DFT results

compound	symmetry	method	remark	result
Fe4Pd4Pt	I4/mmm, #139	r2SCAN	-	unit-cell volume (Z = 2) 251.1 Å³
Ti2NbZnN	P4/mmm, #123	r2SCAN	-	volume of the unit cell (5 atoms) 70.45 Å³
In2Ga4P3As3	Cm	GFN1-xTB (tight binding)	-	unit cell volume (24 atoms) 570.3 Å³
TaTiMn4Al2	P4/mmm, #123	SevenNet-0 (machine-learned potential)	-	cell volume (Z = 1) 106.8 Å³
L12 LaPd3	Pm-3m	optB86b-vdW	-	unit cell volume (4 atoms) 73.44 Å³
FeSbO4	I41md, #109	r2SCAN+U	-	conventional cell volume 266.2 Å³; number of formula units Z 4
LaHI2	R3m	r2SCAN+rVV10	-	cell volume V (hexagonal axes) 359.5 Å³; number of formula units Z 3
MnCoAsF	Pmmn, #59	r2SCAN+rVV10	-	cell volume V 119.7 Å³; number of atoms in the cell 8
Sc5Pt2Ga5	C2/m, #12	r2SCAN	-	cell volume V (Z = 2) 441.6 Å³; volume per atom 18.40 Å³
NbPt3SSe7	Pm, #6	r2SCAN+D3(BJ)-ATM	doubtful: it relaxed to a cell whose proportions differ from the given one's by over 8%	volume of the conventional unit cell (12 atoms) 264.4 Å³
ScPt2Ga	Cmcm, #63	HSE03	-	conventional cell volume 265.4 Å³; number of atoms in the cell 16; volume per atom 16.59 Å³
Nb7Co6 μ phase	-	r2SCAN	-	volume of the unit cell (hexagonal axes, Z = 3) 560.4 Å³
luzonite Cu3AsS4	-	HSEsol	-	volume of the unit cell (16 atoms) 284.0 Å³; volume per atom 17.75 Å³
TiW7	P4/mmm, #123	r2SCAN	-	unit-cell volume 126.6 Å³; number of atoms in the cell 8; volume per atom 15.83 Å³
BiSb3STe5	Pm, #6	r2SCAN+rVV10	-	volume of the conventional unit cell (Z = 1) 321.0 Å³
Cu6Sn5	C2/c, #15	AM05	-	unit cell volume 763.4 Å³; number of atoms in the cell 44
Cs6Cd6Te11	Pbam, #55	r2SCAN+rVV10	-	cell volume (Z = 2) 1879 Å³
YTaGe	P4/nmm, #129	r2SCAN+rVV10	-	unit-cell volume (Z = 2) 125.3 Å³; volume per atom 20.89 Å³
cubic BaZrO3	Pm-3m	r2SCAN+rVV10	-	volume of the unit cell (Z = 1) 73.85 Å³
Ti3BiTe	P21/m, #11	r2SCAN	-	unit cell volume (10 atoms) 217.3 Å³
La2Mg	I4/mmm, #139	PBE	-	unit cell volume (6 atoms) 200.7 Å³; volume per atom 33.45 Å³
Pd3Se	Cmcm, #63	PET-MAD-S 1.6 (machine-learned potential)	-	unit cell volume 264.2 Å³; number of formula units Z 4
Rb2PbO3	Cmcm, #63	PBE	-	conventional cell volume (Z = 4) 520.6 Å³
Ta2S5	C2/m, #12	PBE	-	volume of the conventional unit cell (14 atoms) 435.1 Å³; volume per atom 31.08 Å³
NiAs-type RhBi	-	r2SCAN	-	unit cell volume 84.04 Å³; number of atoms in the cell 4
CeO2	I41/amd, #141	LDA	-	cell volume (Z = 4) 208.2 Å³; volume per atom 17.35 Å³
Sr2PdZn	R3m, #160	r2SCAN	-	unit cell volume (hexagonal axes) 400.6 Å³; number of formula units Z 3; volume per atom 33.38 Å³
Na8Ta9N18	P-31m, #162	r2SCAN	-	cell volume (35 atoms) 429.8 Å³
AgI3	Cm, #8	r2SCAN+rVV10	-	volume of the unit cell (Z = 2) 287.0 Å³; volume per atom 35.88 Å³
L10 CoPt	P4/mmm, #123	EAM (force field)	-	volume of the unit cell (Z = 1) 25.76 Å³; volume per atom 12.88 Å³
ordered Cd0.25Zn0.75Se0.75Te0.25	R3m, #160	r2SCAN+rVV10	-	volume of the conventional unit cell (hexagonal axes, 24 atoms) 605.8 Å³; volume per atom 25.24 Å³
Cu2HgGeS4	Ama2, #40	r2SCAN	-	conventional cell volume (Z = 4) 649.6 Å³